formula; symmetry; system; theory; calculated VBM–CBM gap [eV]; expt.
C6Al2Cl10N2S4; P-1, #2; -2% uniaxial strain parallel to [001]; DD-r²SCANH; 2.5; -
bismuth thiochloride (BiSCl); P63mc, #186; -; rev-vdW-DF2; 1.6; BiSCl (SbSI type, Pnma): band gap 1.89 eV